DFT results

| compound | symmetry | system | theory | κL along c at room temperature (HSE06, phonon BTE) [W/m-K] | increase in lattice thermal conductivity on isotopic purification at room temperature (HSE06) [%] |
|---|---|---|---|---|---|
| Mg4HgS5 | Cmc21 | temperature: 300 | hybrid DFT (HSE06) | 6.01 | 2.55 |